DFT results

r²SCAN+rVV10 predicts that RbTcCl5 (space group C2/c, #15) has a volume of the conventional unit cell of 778.4 Å³ and a number of atoms in the cell of 28. r²SCAN predicts that Zr3ScPt4Pd8 (space group I4/mmm, #139) has a volume of the conventional unit cell (Z = 2) of 510.9 Å³. WC gives MgScHf (space group I4mm, #107) a volume of the conventional unit cell of 133.7 Å³ and a number of atoms in the cell of 6. r²SCAN+rVV10 gives Fr2MgSnTe4 (space group C2/c, #15) a volume of the conventional unit cell (Z = 8) of 2792 Å³. PET-OMat-S (machine-learned potential) gives HFeSe2 (space group Pnnm, #58) a volume of the conventional unit cell (8 atoms) of 112.7 Å³ and a volume per atom of 14.09 Å³. vdW-DF2 predicts that KSrSb (space group F-43m, #216) has a volume of the conventional unit cell (Z = 4) of 539.4 Å³. r²SCAN predicts that PbZrO3 (lead zirconate) (space group Imma, #74) has a volume of the conventional unit cell (Z = 4) of 283.1 Å³ and a volume per atom of 14.15 Å³. r²SCAN predicts that Rb2Np2O7 (space group Imma) has a volume of the conventional unit cell of 762.1 Å³, a number of atoms in the cell of 44 and a volume per atom of 17.32 Å³. r²SCAN predicts that CsAu2RhCl6 (space group R-3, #148) has a volume of the conventional unit cell (hexagonal axes) of 910.8 Å³ and a number of formula units Z of 3. r²SCAN gives HfZrN2 (space group P4/mmm) a volume of the conventional unit cell (4 atoms) of 47.28 Å³. r²SCAN+rVV10 predicts that Mo2SiO7 (space group P-1, #2) has a volume of the conventional unit cell of 552.0 Å³ and a number of atoms in the cell of 40. GGA-PBEsol gives rutile VO2 (space group P42/mnm) a volume of the conventional unit cell of 57.66 Å³ and a number of formula units Z of 2. rigid-ion Morse (force field) gives Sc2O3 (space group C2/m) a volume of the conventional unit cell of 243.7 Å³ and a number of formula units Z of 4. AM05 gives TiPdCuIn (space group F-43m, #216) a volume of the conventional unit cell (16 atoms) of 247.6 Å³. r²SCAN gives CaPd3P2 (space group C2/m, #12) a volume of the conventional unit cell of 596.5 Å³ and a number of atoms in the cell of 36. GGA-PBEsol gives Na2Pb2S3 (space group C2/m, #12) a volume of the conventional unit cell of 395.5 Å³ and a number of atoms in the cell of 14. PET-OMat-S (machine-learned potential) gives Ru2Ir2Co3 (space group Cm) a volume of the conventional unit cell of 181.9 Å³, a number of formula units Z of 2 and a volume per atom of 12.99 Å³. r²SCAN gives perovskite ScRhO3 a volume of the conventional unit cell of 207.4 Å³ and a number of formula units Z of 4. PET-MAD-S 1.6+D3(BJ) (machine-learned potential) predicts that LiAgIn2S4 (space group C2, #5) has a volume of the conventional unit cell of 372.0 Å³ and a number of atoms in the cell of 16. r²SCAN predicts that Cd2GeO4 (space group Pna21) has a volume of the conventional unit cell of 367.6 Å³ and a number of atoms in the cell of 28. MACE-MPA-0 (machine-learned potential) predicts that Ti3Ru4Ni2Al3 (space group P-3m1) has a volume of the conventional unit cell (12 atoms) of 165.5 Å³. SevenNet-0+D3(BJ) (machine-learned potential) gives BaMgSe2O7 (space group Ama2, #40) a volume of the conventional unit cell (Z = 4) of 587.7 Å³. LAK gives WC-type vanadium nitride (space group P-6m2, #187) a volume of the conventional unit cell (Z = 1) of 17.52 Å³. r²SCAN gives HfPdAs (space group P-62m, #189) a volume of the conventional unit cell of 152.8 Å³ and a number of formula units Z of 3.